Task: estimate the r2SCAN meta-GGA result for a monoclinic Cu2GeSe3(010) slab (space group Cc, #9) (remark: on (010), next to Ge and Se).
Answer: barrier to splitting gaseous H2 in r2SCAN 0.943 eV, energy of H2's fragments side by side in r2SCAN -0.07 eV and transition-state energy for splitting H2 in r2SCAN 0.94 eV

Q: What does r2SCAN meta-GGA give for an orthorhombic Li4TaN3(010) slab (space group Ibca, #73) (remark: on (010), nearest to Li and N)?
A: The barrier to splitting gaseous H2 in r2SCAN is 0.1 eV, the barrier to splitting adsorbed H2 in r2SCAN is 0.23 eV and the transition-state energy for splitting H2 in r2SCAN is 0.10 eV.